Simulation summary

r2SCAN+rVV10 run on InGe₂Te₃ (Immm) finished: volume of the conventional unit cell = 327.8 Å³, number of formula units Z = 2
r2SCAN run on Ti2NbZnC (P4/mmm) finished: cell volume V (Z = 1) = 73.45 Å³
r2SCAN run on In2N (P63mc) finished: cell volume V (6 atoms) = 103.5 Å³
PBEsol run on CdAu₅Al (P4/mmm) finished: volume of the unit cell (7 atoms) = 124.2 Å³, volume per atom = 17.74 Å³
PBE+D3(BJ) run on 3R-gallium(II) selenide finished: volume of the conventional unit cell (hexagonal axes, 12 atoms) = 294.4 Å³, volume per atom = 24.54 Å³
r2SCAN run on Sc₃IrAg₂ (Cmmm) finished: unit cell volume (Z = 4) = 449.5 Å³
r2SCAN run on Tl₃SbS₃ (Cm) finished: cell volume = 461.3 Å³, number of atoms in the cell = 14
PET-MAD-S 1.6 (machine-learned potential) run on indium monobromide (Fm3̄m) finished: cell volume = 288.3 Å³, number of atoms in the cell = 8
PBEsol run on SnHgSe₂ (R3m) finished: unit cell volume (hexagonal axes) = 293.4 Å³, number of atoms in the cell = 12
r2SCAN+SOC run on TaWRu₄Ag₂ (C2/m) finished: unit cell volume = 238.5 Å³, number of atoms in the cell = 16
r2SCAN run on Na2NpHfS4 (P2/m) finished: unit cell volume (Z = 1) = 172.5 Å³
r2SCAN run on Hg₃AsS₄Br (P6₃mc) finished: unit-cell volume (18 atoms) = 469.6 Å³, volume per atom = 26.09 Å³